First-principles data

Pt<sub>5</sub>NiAg<sub>4</sub> [P4/mmm, tetragonal] | WC | unit cell volume (Z = 1): 152.7 Å³